Computed values

Negative charge carriers (e⁻) in CdZnS2 in #122 was studied in r2SCAN with spin–orbit coupling, where its thermopower at 900 K for a doping level of 1e+18 cm⁻³ equals -420 μV K⁻¹, its thermopower at 900 K for a doping level of 1e+19 cm⁻³ equals -229 μV K⁻¹ and its thermopower at 900 K for a doping level of 1e+20 cm⁻³ equals -83 μV K⁻¹.

Ca2FeSbO6 in #11 was studied in r2SCAN+U, where its magnetic moment equals 0.00 Bohr magnetons per atom.

Within HSE06 with spin–orbit coupling, electrons in AgAlS2 in P3m1 is found to have a maximum power factor per unit relaxation time (PF/τ) at room temperature of 21 ×10¹⁰ W/(m K² s), a maximum power factor per unit relaxation time (PF/τ) at 600 K of 52 ×10¹⁰ W/(m K² s) and a maximum power factor per unit relaxation time (PF/τ) at 900 K of 83 ×10¹⁰ W/(m K² s).

Sc2CuZn16 in #160 was studied in DFT-r2SCAN, where its average Bader volume of Sc equals 12.8 Å3, its average Bader volume of Cu equals 14.7 Å3 and its average Bader volume of Zn equals 15.0 Å3.

fluorite-type BaF2 was studied in diffusion Monte Carlo on cohesion (with LDA's fixed nodes, against r2SCAN), where its DMC correction to the cohesive energy equals -0.04 eV atom⁻¹.

Within DFT-r2SCAN, Na4Ag3PbF12 in #204 is found to have a μ0M of 0.13 T.

Within DFT-r2SCAN, Ta4Fe3 in #191 is found to have an average QTAIM charge of Ta of 0.45 e and an average QTAIM charge of Fe of -0.60 e.

Y2VIr3 in #166 was studied in PBEsol with spin–orbit coupling, where its electron–phonon mass-enhancement parameter λ equals 0.36, its percentage of the electron-phonon coupling constant λ from the three lowest branches equals 17 %, its Tc equals 0.12 K, its Tc^aniso equals 0.14 K, its McMillan Tc equals 0.13 K and its Allen–Dynes Tc equals 0.13 K.

FeNi3Al4 in #123 ((100) in-plane biaxial strain of +2.4%) was studied in SCAN+rVV10, where its volume per atom equals 11.8 A^3/atom.

Within r2SCAN with spin–orbit coupling, Ni3Pt2Au in P4/mmm is found to have a spin magnetization μ₀M of 0.48 T.

Mg2ScTaO6 in #146 (at a temperature of 600 K) was studied in DFT-r2SCAN, where its lattice thermal conductivity κL in the a direction equals 4.1 W/(m·K), its lattice thermal conductivity along the b axis equals 4.1 W/(m·K) and its lattice thermal conductivity along the c axis equals 4.0 W/(m·K).

Within r2SCAN and r2SCAN+rVV10, Hg3AsSe4Br in #186 is found to have a total (electronic + ionic) dielectric constant of 17.0.

Within DFT-r2SCAN, Ga3B5N7P in P3m1 is found to have a density ρ of 4.689 g/cc, an average distance from each atom to its closest neighbor of 1.636 Å, an a-axis lattice constant of 2.889 Å, a c-axis length of 19.21 Å and a first-shell ⟨d⟩ at the B site of 1.685 Å.

Pb4ZnS5 in #79 (lattice fixed to that of Pb4CdS5) was studied in DFT-HSE06, where its average distance from each atom to its closest neighbor equals 2.631 Å and its average of the 5 shortest interatomic distances from the Zn site equals 2.558 Å.

Within DFT-r2SCAN, DyNiSb in F-43m is found to have an average Bader volume of Dy of 16.6 Å3, an average Bader volume of Ni of 16.4 Å3 and an average Bader volume of Sb of 29.8 Å3.

Within DFT-r2SCAN, ZnTiO3 in #36 (+3% strain along the [010] axis, no transverse cell relaxation) is found to have an average high-frequency dielectric constant of 5.408 and a n_avg (long-wavelength limit, mean over directions) of 2.325.